Valence-band holes in pyrite-type O₂Sn was studied in HSE06 + SOC, where its thermopower at 900 K for a doping level of 1e+18 cm⁻³ equals 889 μV/K, its thermopower at 900 K for a doping level of 1e+19 cm⁻³ equals 691 μV/K, its thermopower at 900 K for a doping level of 1e+20 cm⁻³ equals 492 μV/K and its thermopower at 900 K for a doping level of 1e+21 cm⁻³ equals 294 μV/K. Within QSGW, zinc-blende CdS (F-43m) (+1.5% uniaxial strain along [111]) is found to have a calculated bandgap energy of 2.59 eV. In the lab, unstrained CdS (cubic, F-43m) shows a band gap of 2.41 eV. Within r²SCAN+U and HSE06, Cr₂MgO₆ (Amm2) is found to have a largest longitudinal piezoelectric stress constant of 0.31 C/m², a piezoelectric coefficient d_33 maximized over crystal orientation of 5.9 pC/N, a highest shear-mode piezoelectric charge coefficient of 12.3 pC/N, a hydrostatic d coefficient magnitude of 2.5 pC/N, a longitudinal g_max of 141 mV m/N and a maximum piezoelectric coupling k² for the thickness mode of 3.0 %. Within DFT-PBEsol, NpPd₃ (Pm3̄m) is found to have an electronic density of states near the Fermi level (within about 0.4 eV) of 1.859 states/eV per atom and a largest on-site spin moment of 3.165 μ_B. Measurements on it find an ordered moment of 2 μB (for Np, 4.2 K). Within DFT (r2SCAN), C₂Pd₃ (P1̄) (remark: the magnetic order is undecided) is found to have a largest local moment of 0.48 μ_B, a saturation magnetization of 0.23 T, an absolute spin polarisation at the Fermi level of 80 % and an E(lowest non-FM order) − E(FM) of 0.0 meV per magnetic atom. Within r²SCAN+rVV10, C₂H₆O₆Zn (P2₁/c) is found to have a minimum H–O interatomic distance of 0.98 Å, a minimum H–C interatomic distance of 1.10 Å, a minimum C–O interatomic distance of 1.25 Å and a minimum Zn–O interatomic distance of 2.04 Å. Within r²SCAN+rVV10, ClINa₂ (R3̄m) is found to have an average Bader volume of Na of 9.7 Å3, an average Bader volume of I of 50.6 Å3 and an average Bader volume of Cl of 37.9 Å3. Within r²SCAN with HSE06 band edges, a Sb-for-Sn substitution (Sb_Sn) in CdCu₂S₂Se₂Sn (Fmm2) (in the growth limit that most favours this defect) is found to have a ΔH_f (E_F = E_VBM + E_g/2) of 0.69 eV.